Calculated properties

pyrochlore dysprosium dititanate; r2SCAN meta-GGA; per-atom electron population of the occupied Dy(5d) states: 1.1; occupied Dy 5d band centre relative to the VBM: -2.98 eV; per-atom electron population of the occupied Ti(3d) states: 1.9; occupied Ti 3d band centre relative to the VBM: -3.19 eV; per-atom electron population of the occupied O(2p) states: 4.9; occupied O 2p band centre relative to the VBM: -2.24 eV
La6RhO12 (space group R-3); r2SCAN meta-GGA; Pugh's ratio B/G: 2.50; longitudinal sound velocity: 5.63 km s⁻¹; shear-wave speed c_s: 2.88 km s⁻¹; average sound speed v_avg: 3.22 km s⁻¹; Debye temperature: 381 K; κ_L,min: 1.0 W m⁻¹ K⁻¹
TiPt2S3Se3 (space group Cm, monoclinic), -2.25% (001) biaxial strain, out-of-plane dimension fixed; HSE06+D3(BJ); calculated E_g (direct): 1.157 eV
Mg2Al2Se3S2 (space group P-3m1); r2SCAN+rVV10; in-plane (ab) electron effective mass: 0.31 m0; m_e*[001]: 1.1 m0
FeCoSi2 (space group P21, monoclinic), (100) surface; RPBE; RPBE adsorption energy of H: -0.15 eV; RPBE adsorption energy of CH3: 0.59 eV; relative adsorption energy E_ad(H) − E_ad(CH3) at the RPBE level: -0.74 eV
3R-LaCuO2, Cu self-interstitial, growth conditions giving the lowest defect formation energy; r2SCAN with HSE06 band edges (remark: further charges may be stable); formation energy (E_F = E_g/2): 1.42 eV
KNa2AuO2 (space group Pnnm, orthorhombic); HSE06 hybrid DFT; calculated energy gap: 3.6 eV
MgRh3B (space group Pm-3m); PBEsol+DMFT; largest long-lived d-shell local moment in the paramagnetic state: 0.106 μB; largest unscreened (instantaneous) d-shell local moment: 1.194 μB